Calculated properties

crystal, symmetry, theory, result
RhAu2Zn, P4/mmm, DFT (r2SCAN), formation energy relative to the convex hull 74 meV per atom; atomization energy per atom 3.59 eV per atom; density of states at the Fermi level 0.51 per eV per atom; bare electronic specific heat coefficient γ 4.80 mJ/(mol K²); density ρ 15.02 g/cc; formation energy with SOC -0.163 eV per atom
Pd6La2B, P-3m1, DFT (r2SCAN), formation energy relative to the convex hull 51 meV per atom; atomization energy per atom 5.02 eV per atom; density of states at the Fermi level 0.23 per eV per atom; bare electronic specific heat coefficient γ 4.86 mJ/(mol K²); density ρ 9.64 g/cc
Sn2Co3Ti2, R3m, DFT (r2SCAN), formation energy relative to the convex hull 23 meV per atom; atomization energy per atom 4.64 eV per atom; density of states at the Fermi level 0.67 per eV per atom; bare electronic specific heat coefficient γ 10.99 mJ/(mol K²); density ρ 7.98 g/cc; formation energy with SOC -0.349 eV per atom
Fe6CoPd12, R-3, DFT (r2SCAN), formation energy relative to the convex hull 62 meV per atom; atomization energy per atom 4.42 eV per atom; density of states at the Fermi level 0.63 per eV per atom; bare electronic specific heat coefficient γ 28.3 mJ/(mol K²); density ρ 10.37 g/cc
AuCu2Zr3, P4mm, DFT (r2SCAN), formation energy relative to the convex hull 71 meV per atom; atomization energy per atom 4.96 eV per atom; density of states at the Fermi level 0.61 per eV per atom; bare electronic specific heat coefficient γ 8.64 mJ/(mol K²); density ρ 9.05 g/cc; formation energy with SOC -0.258 eV per atom
IrRu3V, P21/m, DFT (r2SCAN), formation energy relative to the convex hull 84 meV per atom; atomization energy per atom 6.30 eV per atom; density of states at the Fermi level 0.80 per eV per atom; bare electronic specific heat coefficient γ 9.40 mJ/(mol K²); density ρ 13.33 g/cc; formation energy with SOC -0.171 eV per atom
Y5Ge2Bi2, Cmce, r²SCAN+rVV10, formation energy relative to the convex hull 5 meV per atom; atomization energy per atom 4.93 eV per atom; density of states at the Fermi level 0.67 per eV per atom; bare electronic specific heat coefficient γ 14.31 mJ/(mol K²); density ρ 6.88 g/cc; formation energy with SOC -1.038 eV per atom
NbTi4N4, I4/m, DFT (r2SCAN), formation energy relative to the convex hull 31 meV per atom; atomization energy per atom 6.63 eV per atom; density of states at the Fermi level 0.43 per eV per atom; bare electronic specific heat coefficient γ 9.18 mJ/(mol K²); density ρ 5.89 g/cc
GaNi2Y, Pmma, DFT (r2SCAN), formation energy relative to the convex hull 10 meV per atom; atomization energy per atom 4.62 eV per atom; density of states at the Fermi level 0.51 per eV per atom; bare electronic specific heat coefficient γ 4.80 mJ/(mol K²); density ρ 7.15 g/cc
Zn23La6, Fm-3m, DFT (r2SCAN), formation energy relative to the convex hull 56 meV per atom; atomization energy per atom 2.30 eV per atom; density of states at the Fermi level 0.42 per eV per atom; bare electronic specific heat coefficient γ 28.7 mJ/(mol K²); density ρ 7.07 g/cc
GaAuLa, Imm2, DFT (r2SCAN), formation energy relative to the convex hull 0.0 meV per atom; atomization energy per atom 4.30 eV per atom; density of states at the Fermi level 0.42 per eV per atom; bare electronic specific heat coefficient γ 2.94 mJ/(mol K²); density ρ 9.67 g/cc; formation energy with SOC -0.928 eV per atom
TaTiCAs, P63mc, DFT (r2SCAN), formation energy relative to the convex hull 0.0 meV per atom; atomization energy per atom 6.68 eV per atom; density of states at the Fermi level 0.20 per eV per atom; bare electronic specific heat coefficient γ 1.88 mJ/(mol K²); density ρ 9.57 g/cc; formation energy with SOC -0.901 eV per atom